DFT results

Y2MgZrN (P4/mmm) by r²SCAN -> E above hull 70 meV/atom, E_coh per atom 4.87 eV atom⁻¹, DOS at the Fermi level 0.61 per eV per atom, unenhanced Sommerfeld coefficient γ 7.25 mJ/(mol K²), crystal density 4.75 g cm⁻³
Ta4Ni4Ir5 (I4/m, no. 87) by r²SCAN -> E above hull 76 meV/atom, E_coh per atom 7.12 eV atom⁻¹, DOS at the Fermi level 0.48 per eV per atom, unenhanced Sommerfeld coefficient γ 14.6 mJ/(mol K²), crystal density 17.2 g cm⁻³, DFT+SOC formation energy -0.503 eV atom⁻¹